| Formula | Space group | Theory | Result |
|---|---|---|---|
| trigonal Mg2Al2Se3Te2 | P-3m1, no. 164 | DFT (LDA) | conventional cell volume 224.3 Å³; number of formula units Z 1 |
| monoclinic SrNi2In2 | C2/m, no. 12 | DFT-r2SCAN | conventional cell volume (10 atoms) 213.7 Å³; volume per atom 21.37 Å³ |
| Cs2AgSb | Cmcm | DFT-PBEsol | conventional cell volume (Z = 4) 642.1 Å³ |
| Mg2SnGeAs4 | I-4 | TM | conventional cell volume 412.1 Å³; number of formula units Z 2; volume per atom 25.76 Å³ |
| trigonal cerium oxytelluride (Ce2O2Te) | P-3m1, no. 164 | DFT-r2SCAN | conventional cell volume 108.3 Å³; number of atoms in the cell 5 |
| orthorhombic Cs2Cu2SnTe4 | C222, no. 21 | DFT-PBEsol | conventional cell volume 590.4 Å³; number of atoms in the cell 18 |
| orthorhombic Cs2CaSiTe4 | Fddd, no. 70 | r²SCAN+rVV10 | conventional cell volume (Z = 8) 2767 Å³; volume per atom 43.23 Å³ |
| tetragonal TiMo5 | P4/mmm, no. 123 | EAM (force field) | conventional cell volume 95.05 Å³; number of atoms in the cell 6 |
| orthorhombic Sn2Zr3CGe4 | Imm2, no. 44 | DFT-PBEsol | conventional cell volume (Z = 2) 502.7 Å³; volume per atom 25.13 Å³ |
| orthorhombic RhCu2Al4 | Cmmm, no. 65 | r²SCAN+SOC | conventional cell volume (Z = 2) 199.4 Å³ |
| rhombohedral sodium trifluorostannate (NaSnF3) | R3c, no. 161 | rev-vdW-DF2 | conventional cell volume (hexagonal axes, Z = 6) 507.9 Å³ |
| rhombohedral Fr2CsTe2 | R-3m, no. 166 | DFT-r2SCAN | conventional cell volume (hexagonal axes, Z = 6) 1645 Å³ |